Calculated properties

HSE06+D3 gives C10H18 in P21/c, No. 14 (at 2 GPa) a longest distance from H to its first shell of neighbours of 1.099 Å and a change in volume of -12.01 %.